Computed values

At the PBEsol on HSE06 bands + SOC level, CB electrons in wurtzite CdSe shows a charge-carrier drift mobility μ at a temperature of 300 K of 1000 cm² V⁻¹ s⁻¹, a μw (300 K) of 40 cm² V⁻¹ s⁻¹, a diffusivity at room temperature of 26 cm²/s, a transport relaxation time τ at room temperature of 71 fs, a percentage of resistivity due to acoustic-phonon scattering, rounded to the nearest 5 percent of 0.00 and a 300 K effective mass for conductivity calculations of 0.12 m0.